{"formula": "VCr5Rh6", "sg": "Immm, No. 71", "xc": "r2SCAN meta-GGA", "cell volume [Å³]": 326.6, "number of atoms in the cell": 24}